Simulation summary

According to PET-MAD-S 1.6 (machine-learned potential), CGeSi₆ (Cm) has a unit cell volume (16 atoms) of 288.8 Å³. At the PBEsol level, Ge₂PtRhTi₂ (P6̄m2) shows a unit cell volume (Z = 1) of 88.20 Å³.